{"formula": "tetragonal BaC2", "sg": "I4/mmm", "xc": "r2SCAN", "r2SCAN band gap without spin-orbit coupling [eV]": 1.94}
{"formula": "orthorhombic ordered CsSb0.5As0.5", "sg": "#44", "xc": "r2SCAN", "r2SCAN band gap without spin-orbit coupling [eV]": 0.14}